Simulation summary

Crystal & Space group & Functional & Weiss temperature [K] \\
\hline
ScHfCu & P4/nmm & r2SCAN & 425 \\
Ba₃Bi₂RuO₉ & P1̄ & r2SCAN & -69 \\